## Y2Ga3Sn3 (Pmmm), 119Sn Mössbauer spectrum
r²SCAN results
mean IS (vs. CaSnO<sub>3</sub> or SnO<sub>2</sub>): 2.21 mm/s

## Tb<sub>3</sub>WO<sub>6</sub>(BO<sub>3</sub>) (P6<sub>3</sub>, #173), vacant W site
DD-RSH-CAM results
remark: further charges may be stable; 4f levels left out
(-6/-2) level relative to the valence band maximum: 3.99 eV
(-6/-2) level's depth below the conduction band minimum: 2.20 eV

## L12 MnNi<sub>3</sub>, -2% uniaxial strain along [110]
HSE12s results
remark: doubtful
strain-induced change in total energy: -122.7 meV/atom
longitudinal stress in uniaxial tension (+) or compression (−): -2.398 GPa

## paratellurite (tellurium dioxide), +1% biaxial strain in the (001) plane
HSE06+BSE results
lowest direct exciton binding energy: 0.486 eV
spectral reflectance at 589 nm: 18.54 %
n at 589 nm: 2.512
experiment: unstrained TeO2 (P41212): refractive index = 2.26 (at 633 nm)

## AgCuHgGeTe<sub>4</sub> (I-4, #82)
Boltzmann equation in r2SCAN results
remark: without scattering by electrons
lattice thermal conductivity anisotropy κ<sub>max</sub>/κ<sub>min</sub> at 300 K (r2SCAN): 1.01
lattice thermal conductivity along the least conductive direction at 300 K (r2SCAN): 1.41 W m⁻¹ K⁻¹
orientation-averaged phonon thermal conductivity at 300 K from r²SCAN Boltzmann transport calculations: 1.42 W m⁻¹ K⁻¹

## N2S3O (Cc)
r2SCAN+rVV10 results
volume per atom: 18.1 Å3/atom

## GeNS (Pbcn, #60)
r²SCAN results
volume per atom: 16.7 Å3/atom

## TaMo<sub>6</sub> (R-3m, #166)
EAM (force field) results
elastic tensor component C<sub>44</sub>: 119.6 GPa
polycrystalline Poisson's ratio ν (Hill average): 0.305
aggregate compressional wave velocity V<sub>P</sub>: 6.044 km/s
isotropic aggregate V<sub>S</sub>: 3.200 km/s
θ<sub>D</sub> from elastic constants: 423.5 K

## YB<sub>2</sub>/4H-SiC(0001) metal-semiconductor junction
r2SCAN with HSE06 band edges results
remark: this method failed its lab check
electron Schottky barrier: 1.40 eV
hole Schottky barrier: 1.73 eV

## YIn<sub>2</sub> (Imma, #74)
r²SCAN results
ε<sub>1</sub> at 633 nm: 6.2
imaginary part of the relative permittivity at 633 nm: 23

## LiAgS (Pmn21)
DFT-LDA results
volume per atom: 16.6 Å3/atom

## C12H12BrP (C2/m)
r2SCAN+rVV10 results
elastic tensor component C<sub>44</sub>: 1.3 GPa
elastic tensor component C<sub>55</sub>: 6.1 GPa
elastic tensor component C<sub>66</sub>: 2.6 GPa
elastic tensor component C<sub>15</sub>: -2.2 GPa
elastic tensor component C<sub>25</sub>: -1.1 GPa
elastic tensor component C<sub>35</sub>: 4.4 GPa

## MnPdO<sub>4</sub> (C2/m, #12)
r2SCAN+U+rVV10 results
square root of the per-axis mean-square displacement (MSD) of Mn at 0 K: 0.036 Å
square root of the per-axis mean-square displacement (MSD) of Pd at 0 K: 0.031 Å
square root of the per-axis mean-square displacement (MSD) of O at 0 K: 0.051 Å

## SrCu<sub>2</sub>O<sub>4</sub>(110) surface (I4<sub>1</sub>/a, #88), a half-occupied layer of Sr termination above O, from the bulk band edges
HSE results
CBM depth below vacuum: 4.16 eV

## LaCuMnSe<sub>3</sub> (P2<sub>1</sub>/m, #11)
r²SCAN results
phonon free energy F<sub>ph</sub>(50 K): 22 meV/atom
phonon free energy F<sub>ph</sub>(100 K): 17 meV/atom
phonon free energy F<sub>ph</sub>(200 K): -8 meV/atom
phonon free energy F<sub>ph</sub>(298 K): -44 meV/atom
phonon free energy F<sub>ph</sub>(600 K): -200 meV/atom
phonon free energy F<sub>ph</sub>(1000 K): -466 meV/atom

## YAl<sub>7</sub>N<sub>8</sub> (Cm, #8), Mg substitutional on Al, site 2a at 0.1 0 0.67
HSE results
(-1/0) level relative to the valence band maximum: 0.75 eV
(-1/0) level's depth below the conduction band minimum: 3.77 eV